Calculations on HfPd2NiGe2 (#115) with r2SCAN yield a N(E) within ~0.2 eV of E_F of 0.609 states/eV per atom. With r2SCAN+D3(BJ), we obtain for In3Al2P5 (#166) a N(E) within ~0.2 eV of E_F of 0.428 states/eV per atom. Calculations on W5Ni (#65) with HSE06 yield a N(E) within ~0.2 eV of E_F of 0.341 states/eV per atom. Calculations on BaMn2Si2 (#139) with vdW-DF2 yield a N(E) within ~0.2 eV of E_F of 0.678 states/eV per atom and a highest spin moment of any atom of 2.752 Bohr magnetons. Calculations on the (100) face of Mg6RhAg (#139) (t_film = 11.4 Å) with r2SCAN+SOC yield a N(E) within ~0.2 eV of E_F of 0.412 states/eV per atom. Calculations on V2CO (P63/mmc) (+3.6% shear strain between [0001] and [1-100]) with HISS yield a N(E) within ~0.2 eV of E_F of 0.285 states/eV per atom, a ΔE vs. the undeformed cell of 3.236 meV atom⁻¹ and a shear component of the stress tensor of 3.203 GPa. With HSE06, we obtain for W2IrPt (#123) a N(E) within ~0.2 eV of E_F of 0.316 states/eV per atom and an average Fermi velocity of 7.991 10⁵ m/s. With r2SCAN, we obtain for Nb2Co (#140) a N(E) within ~0.2 eV of E_F of 0.853 states/eV per atom. Calculations on Ti2SnSe6 (#162) (under 1 GPa pressure) with TPSS yield a N(E) within ~0.2 eV of E_F of 0.316 states/eV per atom. With PBEsol, we obtain for NbMnRuIr (F-43m) (-0.5% biaxial strain in the (111) plane) a N(E) within ~0.2 eV of E_F of 0.405 states/eV per atom, an average Fermi velocity of 4.197 10⁵ m/s, a spin polarisation near the Fermi level of 31.11 %, a highest spin moment of any atom of 3.674 Bohr magnetons, a ΔE vs. the undeformed cell of 1.077 meV atom⁻¹ and an average in-plane stress (σ_xx + σ_yy)/2 (tensile > 0) of -2.366 GPa. With optB88-vdW, we obtain for NbN (#221) (using the NbO cell parameters) a N(E) within ~0.2 eV of E_F of 0.829 states/eV per atom. Calculations on Ta3WS6 (#146) (+2.4% [11-20] uniaxial strain, lateral dimensions fixed) with r2SCAN yield a N(E) within ~0.2 eV of E_F of 0.528 states/eV per atom, a ΔE vs. the undeformed cell of 2.653 meV atom⁻¹ and a stress along the uniaxial loading direction (positive for tension) of 2.226 GPa. Calculations on 2H-NbS2 (P63/mmc) (+1% uniaxial strain along [11-20]) with HISS yield a N(E) within ~0.2 eV of E_F of 0.760 states/eV per atom. Calculations on Ti2V2N3 (#12) with WC yield a N(E) within ~0.2 eV of E_F of 0.541 states/eV per atom. Calculations on NbIr (#123) ((110) biaxial strain, ε = +1.6%) with PBEsol yield a N(E) within ~0.2 eV of E_F of 0.846 states/eV per atom, an average Fermi velocity of 6.097 10⁵ m/s, a ΔE vs. the undeformed cell of 7.051 meV atom⁻¹ and an average in-plane stress (σ_xx + σ_yy)/2 (tensile > 0) of 4.247 GPa. With rVV10, we obtain for NbVN2 (P3m1) a N(E) within ~0.2 eV of E_F of 0.574 states/eV per atom and an average Fermi velocity of 2.557 10⁵ m/s.